PET-OMAD-S (machine-learned potential) gives TiNi2Sn (space group Fm-3m) (at 6 GPa) (remark: without LO-TO splitting) a top optical phonon of 227 cm-1.